Crystal & Symmetry & Functional & Result & measured \\
\hline
L12 Mg3In & Pm-3m, cubic & HSE06 hybrid DFT & calculated energy band gap 0.00 eV & band gap 0 eV (AuCu3 type, a metal, no gap) \\
NbHBr6 & P-1 & r2SCAN+rVV10 & effective mass of electrons 2.40 m_0 & - \\